Computed values

* CdCN2 (I-42d, tetragonal), biaxially strained by +1.5% in the (100) plane, cell otherwise fixed: GGA-PBEsol lowest optical phonon frequency at Γ (imaginary shown as negative) 35.77 cm⁻¹
* CdZn4S3Se2 (I4mm, tetragonal): r2SCAN meta-GGA lowest optical phonon frequency at Γ (imaginary shown as negative) -35.12 cm⁻¹
* YGe3 (Cmcm, orthorhombic), ε_biax = +0.8% in the (010) plane: r2SCAN meta-GGA lowest optical phonon frequency at Γ (imaginary shown as negative) 46.43 cm⁻¹
* MoWSiGe3 (Cm, monoclinic), uniaxially strained by +1% along [100]: GGA-PBEsol lowest optical phonon frequency at Γ (imaginary shown as negative) 124.5 cm⁻¹
* Mg2STe (R3m, rhombohedral), ε_biax = +4.5% in the (0001) plane: r2SCAN meta-GGA lowest optical phonon frequency at Γ (imaginary shown as negative) 70.03 cm⁻¹, average κ_L at room temperature 7.135 W/m·K, lattice thermal conductivity perpendicular to the c axis at room temperature 7.474 W/m·K, κ_ph ∥ c at room temperature 6.457 W/m·K, average lattice thermal conductivity of the isotopically pure crystal at room temperature 7.419 W/m·K
* Zn4Zr3Hf (Im-3m, cubic): HSE06 hybrid DFT lowest optical phonon frequency at Γ (imaginary shown as negative) 69.48 cm⁻¹
* LaPtGe2Al (I4mm), on the lattice of LaPtGe2Si: SevenNet-l3i5 (machine-learned potential) lowest optical phonon frequency at Γ (imaginary shown as negative) 60.11 cm⁻¹
* Zr2VMoGa2 (P-4m2): GGA-PBEsol lowest optical phonon frequency at Γ (imaginary shown as negative) 113.1 cm⁻¹
* Al4P3N (R3m, rhombohedral): PET-MAD-S 1.6 (machine-learned potential) lowest optical phonon frequency at Γ (imaginary shown as negative) 94.49 cm⁻¹
* Si2GeSn (R-3m, rhombohedral): GGA-PBEsol lowest optical phonon frequency at Γ (imaginary shown as negative) 49.80 cm⁻¹
* TiGe2 (I4/mmm, tetragonal): HSE06 hybrid DFT lowest optical phonon frequency at Γ (imaginary shown as negative) 121.6 cm⁻¹
* SnCs2Cl4Br2 (I4/mmm, tetragonal): PET-MAD-S 1.6 (machine-learned potential) lowest optical phonon frequency at Γ (imaginary shown as negative) 37.26 cm⁻¹
* BeRbSb (P-6m2, hexagonal): GGA-PBEsol lowest optical phonon frequency at Γ (imaginary shown as negative) 70.37 cm⁻¹
* SnLi2O3 (Cmmm, orthorhombic), +2.4% strain along the [100] axis, no transverse cell relaxation: rigid-ion Morse (force field) lowest optical phonon frequency at Γ (imaginary shown as negative) 185.3 cm⁻¹
* Co2TaB2 (I4/mmm, tetragonal), biaxially strained by -2.25% in the (110) plane, cell otherwise fixed: SevenNet-l3i5 (machine-learned potential) lowest optical phonon frequency at Γ (imaginary shown as negative) 149.1 cm⁻¹
* rock-salt GaTe (Fm-3m, cubic), ε_biax = +1.5% in the (001) plane: optB88-vdW lowest optical phonon frequency at Γ (imaginary shown as negative) 45.16 cm⁻¹
* Sr2BaSb2 (P-3m1, trigonal): HSE06 hybrid DFT lowest optical phonon frequency at Γ (imaginary shown as negative) 63.93 cm⁻¹
* BaVPO6 (P312), on the lattice of BaVAsO6: GGA-PBEsol lowest optical phonon frequency at Γ (imaginary shown as negative) -146.2 cm⁻¹
* ScRbO2 (P6_3/mmc, hexagonal), uniaxially strained by +1% along [1-100]: PET-OMAD-S (machine-learned potential) lowest optical phonon frequency at Γ (imaginary shown as negative) 66.92 cm⁻¹
* NaCsH4N2 (Pm, monoclinic): GGA-PBEsol lowest optical phonon frequency at Γ (imaginary shown as negative) -330.2 cm⁻¹, relative permittivity ε_r (electronic contribution, averaged over directions) 2.737, long-wavelength index of refraction (isotropic average) 1.655
* PbAt2 (P63mc), -1.2% uniaxial strain along [11-20]: r2SCAN+rVV10 lowest optical phonon frequency at Γ (imaginary shown as negative) 13.29 cm⁻¹
* cubic Laves phase Al2Y: GGA-PBEsol lowest optical phonon frequency at Γ (imaginary shown as negative) 159.2 cm⁻¹
* Pt2Si (I4/mmm, tetragonal), ε_biax = +2.4% in the (100) plane: PET-OMAD-S (machine-learned potential) lowest optical phonon frequency at Γ (imaginary shown as negative) 145.8 cm⁻¹
* RbCdP (P63/mmc), on the lattice of KCdP: HSE06 hybrid DFT lowest optical phonon frequency at Γ (imaginary shown as negative) 55.20 cm⁻¹
* Ge3Si2C (P3m1, trigonal), ε_biax = -0.5% in the (10-10) plane: GFN1-xTB (tight binding) lowest optical phonon frequency at Γ (imaginary shown as negative) 55.28 cm⁻¹
* Ga3AlN4 (R3m), +1.6% uniaxial strain along [11-20]: HSEsol+SOC lowest optical phonon frequency at Γ (imaginary shown as negative) 107.4 cm⁻¹
* WPtBaO6 (P312, trigonal): r2SCAN+D3(BJ) lowest optical phonon frequency at Γ (imaginary shown as negative) 81.15 cm⁻¹, relative permittivity ε_r (electronic contribution, averaged over directions) 4.734, long-wavelength index of refraction (isotropic average) 2.176, birefringence (n_e − n_o) -0.508
* In2ScN3 (Immm, orthorhombic): GGA-PBEsol lowest optical phonon frequency at Γ (imaginary shown as negative) 130.3 cm⁻¹, relative permittivity ε_r (electronic contribution, averaged over directions) 9.772, long-wavelength index of refraction (isotropic average) 3.126
* CuNiRhTa (I-4m2, tetragonal): MACE-MPA-0 (machine-learned potential) lowest optical phonon frequency at Γ (imaginary shown as negative) 138.1 cm⁻¹
* SrAs2Sc2O7 (R32, rhombohedral): MACE-MPA-0 (machine-learned potential) lowest optical phonon frequency at Γ (imaginary shown as negative) -51.66 cm⁻¹
* InGeSb (Cm, monoclinic): GGA-PBEsol lowest optical phonon frequency at Γ (imaginary shown as negative) 54.06 cm⁻¹
* Zr2AgAl (P4/mmm), +1.5% uniaxial strain along [110]: r2SCAN meta-GGA lowest optical phonon frequency at Γ (imaginary shown as negative) 108.4 cm⁻¹